Simulation summary

Within PBE, rhombohedral CrGeTe3 (chromium germanium telluride) (R-3, #148) is found to have a unit-cell volume (hexagonal axes) of 942.0 Å³, a number of formula units Z of 6 and a volume per atom of 31.40 Å³.
zinc-blende cadmium sulfide was studied in PBE, where its cell volume (Z = 4) equals 207.1 Å³.
Within r2SCAN, monoclinic AgCoSe2 (P21/m, #11) is found to have a volume of the conventional unit cell of 160.7 Å³, a number of atoms in the cell of 8 and a volume per atom of 20.09 Å³.
Within PBEsol, Y2O3 (R-3c) is found to have a cell volume V (hexagonal axes) of 428.7 Å³ and a number of atoms in the cell of 30.
Within vdW-DF-cx, rhombohedral Sb4Te2S (R-3m, #166) is found to have a volume of the unit cell (hexagonal axes, Z = 3) of 616.6 Å³.
CuPdAu7 (P-31m) was studied in PBEsol, where its unit cell volume (18 atoms) equals 290.6 Å³.
Within MACE-MPA-0 (machine-learned potential), Rh2Cu (I4/mcm) is found to have a volume of the conventional unit cell of 164.9 Å³, a number of atoms in the cell of 12 and a volume per atom of 13.74 Å³.
tetragonal CdBe3Se4 (I-42m, #121) was studied in r2SCAN+rVV10, where its volume of the unit cell (Z = 2) equals 312.0 Å³ and its volume per atom equals 19.50 Å³.
Within r2SCAN+D3, AgVO2(IO3)2 (Pccn) is found to have a conventional cell volume (192 atoms) of 2609 Å³.
Within PBEsol, rhombohedral ScMnNi3Cu3 (R3, #146) is found to have a unit cell volume (hexagonal axes, Z = 3) of 297.8 Å³.
Within PBEsol, orthorhombic HfTaTi2O8 (Pmmm, #47) is found to have a unit cell volume (12 atoms) of 135.4 Å³.
Within r2SCAN, Sr2PbO4 (I4/mmm) is found to have a unit-cell volume (14 atoms) of 228.3 Å³.
orthorhombic ordered PtSe0.5S0.5 (Fmmm, #69) was studied in PET-OMAD-S (machine-learned potential), where its volume of the conventional unit cell (32 atoms) equals 632.5 Å³.
orthorhombic Ni2AuGa (Cmmm, #65) was studied in LDA, where its volume of the conventional unit cell equals 100.5 Å³ and its number of atoms in the cell equals 8.
tetragonal RaCd18Zn17Se36 (P-4m2, #115) was studied in HSEsol, where its unit cell volume equals 1840 Å³ and its number of formula units Z equals 1.
Within HISS, Ti2WRuN4 (P-6m2) is found to have a unit-cell volume (8 atoms) of 77.44 Å³ and a volume per atom of 9.680 Å³.